Calculated properties

When Mg on Ga's site in In3GaO6 in R-3 (site 3a at 0 0 0, in the growth that favours it most) is calculated with r²SCAN with HSE06 band edges, the formation energy with Fermi level at valence band top (charge +1) is 2.28 eV, the formation energy with Fermi level at valence band top (charge 0) is 2.33 eV and the formation energy with Fermi level at valence band top (charge -1) is 3.08 eV.